Formula; Space group; Case; Functional; Result
Mg5SeS4; R-3m; -; r²SCAN+rVV10; "shear modulus G 56 GPa; modulus of elasticity 136 GPa"
C3N3Cl3; C2/c; -; r²SCAN+rVV10; energy separation ΔE to the next valence band 0.00 eV
Se1 Sr5 Te4; I4/mmm, tetragonal; -; r²SCAN + spin-orbit coupling; undoped Seebeck coefficient at 900 K in the density-of-states scattering model -263 μV/K
Ag2 Ir1 La8; C2/m, monoclinic; -; r2SCAN; "number of 5d electrons per lanthanum atom in filled states 2.3; occupied La 5d band center relative to the Fermi level -1.30 eV; number of 4f electrons per lanthanum atom in filled states 0.1; occupied La 4f band center relative to the Fermi level -1.17 eV; number of 5d electrons per iridium atom in filled states 7.9; occupied Ir 5d band center relative to the Fermi level -2.62 eV"
Cd1 Cs1 H5 Rb2; I4/mcm, tetragonal; cadmium-site indium (In_Cd), host decomposition products as atomic reservoirs; r²SCAN with HSE06 band edges; defect formation energy at mid-gap 0.69 eV
Ba6RhAs2I3; C2/m; -; r²SCAN+rVV10 shifted to the HSE06 gap; "calculated E_onset − Eg 0.06 eV; lowest photon energy with direct absorption coefficient α_dir ≥ 10 μm⁻¹ 2.22 eV; direct contribution to the absorption coefficient at 589 nm 4.1 per μm; ideal PCE at 0.5 μm absorber thickness (direct transitions only) 22.1 %"
B2 Ba1 In2 O7; Cmcm, orthorhombic; cell parameters taken from BaGa2B2O7; PBEsol; calculated minimum direct band gap 2.902 eV
AgZn2GaAl; P21/m; -; r2SCAN; "principal EFG component Vzz at the Al site 0.31 ×10²¹ V/m²; Al quadrupolar asymmetry parameter ηQ 0.77; modulus of the aluminum nuclear quadrupole coupling e²Qq/h 1.10 MHz; highest Al NQR frequency 0.303 MHz"